Mn3NiNd4O12 (No. 2) by r2SCAN+U (remark: 4f moments left out) → net magnetic moment 13.0 μB/formula unit